- NiPtGeSi in P21/m, no. 11: SevenNet-l3i5 (machine-learned potential) unit cell volume 116.5 Å³, number of atoms in the cell 8
- AgYAs in P63/mmc, no. 194: r²SCAN unit cell volume 126.3 Å³, number of formula units Z 2
- YCu4Ag in F-43m: r²SCAN unit cell volume 356.2 Å³, number of formula units Z 4
- La4C2Se in R-3m, no. 166: r²SCAN+rVV10 unit cell volume (hexagonal axes, 21 atoms) 556.1 Å³
- Tl2YbBa2H2 in I4/mmm, no. 139: r²SCAN unit cell volume 385.4 Å³, number of formula units Z 2, volume per atom 27.53 Å³
- ScSe in P63/mmc: PBEsol unit cell volume (4 atoms) 79.48 Å³
- RhNaS2 in P-3m1, no. 164: SevenNet-0 (machine-learned potential) unit cell volume 73.68 Å³, number of formula units Z 1
- In2Sr4N in I41/amd, no. 141: r²SCAN unit cell volume 841.7 Å³, number of atoms in the cell 28
- CuAgSrSi in R3m, no. 160: LDA unit cell volume (hexagonal axes, 12 atoms) 242.4 Å³, volume per atom 20.20 Å³
- IrLu2Li in Fm-3m, no. 225: PBEsol unit cell volume (Z = 4) 301.9 Å³
- Sn3Si4Ge2C3 in Cm: PBEsol unit cell volume 440.6 Å³, number of atoms in the cell 24
- alpha-Ga4GeO8 in C2/m: r²SCAN unit cell volume (Z = 2) 284.3 Å³
- Sr4BaO5 in Immm, no. 71: PBEsol unit cell volume (20 atoms) 352.9 Å³
- SnFeMn2 in Ama2, no. 40: PBE unit cell volume 220.5 Å³, number of formula units Z 4
- Al2V3Ti3C4 in P-3m1, no. 164: SevenNet-l3i5 (machine-learned potential) unit cell volume (12 atoms) 144.0 Å³, volume per atom 12.00 Å³
- CdPb2Se2Te in P3m1, no. 156: CAM-B3LYP unit cell volume 177.2 Å³, number of formula units Z 1
- TlAsP2Se6 in P21, no. 4: PBEsol unit cell volume (20 atoms) 514.2 Å³
- Ti2SiGe in P21/m, no. 11: PBEsol unit cell volume (16 atoms) 240.8 Å³
- 2H-molybdenum(IV) selenide in P63/mmc, no. 194: r²SCANh unit cell volume 129.1 Å³, number of formula units Z 2
- Na2CoSi2O6 in Fdd2: PBE+U unit cell volume 1181 Å³, number of atoms in the cell 88, volume per atom 13.42 Å³
- MoNaO3 in Im-3, no. 204: r²SCAN unit cell volume (Z = 8) 453.6 Å³, volume per atom 11.34 Å³
- NiPbC2O6 in R-3m, no. 166: SevenNet-l3i5 (machine-learned potential) unit cell volume (hexagonal axes, 30 atoms) 358.5 Å³
- BiSbTe2 in P3m1, no. 156: r²SCAN unit cell volume (12 atoms) 420.4 Å³
- ScCoRhSi2 in I-4m2: r²SCAN-L unit cell volume (Z = 2) 145.5 Å³, volume per atom 14.55 Å³
- WMg3N4 in Pmn21, no. 31: r²SCAN+rVV10 unit cell volume (16 atoms) 204.2 Å³
- molybdenum diphosphide in C2/m, no. 12: r²SCAN unit cell volume 175.7 Å³, number of atoms in the cell 12, volume per atom 14.64 Å³
- NaSbSe2 in R-3m, no. 166: PBEsol+D3(BJ) unit cell volume (hexagonal axes) 295.0 Å³, number of formula units Z 3, volume per atom 24.58 Å³
- GaNaI4 in I-4, no. 82: r²SCAN+rVV10 unit cell volume 520.8 Å³, number of formula units Z 2
- CaSe2 in Pa-3, no. 205: PBE unit cell volume (12 atoms) 346.6 Å³
- Cu3WTi4 in P4/mmm, no. 123: EAM (force field) unit cell volume 122.2 Å³, number of atoms in the cell 8, volume per atom 15.28 Å³
- Pt2LaSi2 in I4/mmm, no. 139: HISS unit cell volume 180.9 Å³, number of atoms in the cell 10
- α-Sn in Fd-3m: r²SCAN unit cell volume 282.9 Å³, number of atoms in the cell 8